| Crystal | Space group | Method | Result |
|---|---|---|---|
| Hf3Pd | P4/mmm, no. 123 | r²SCAN | D(EF) with spin-orbit interaction 0.91 per eV per atom |
| Ca2Au7Ga | P-4m2, no. 115 | r²SCAN | unscreened Drude plasma energy 4.55 eV; unscreened plasma energy (minimum over polarisation directions) 4.46 eV; lowest volume plasmon energy Ep 9.84 eV; plasmonic figure of merit −ε′/ε″ at 633 nm 0.95; solar absorptivity of the opaque material 33 %; visible transmittance T_vis at a film thickness of 10 nm 42 % |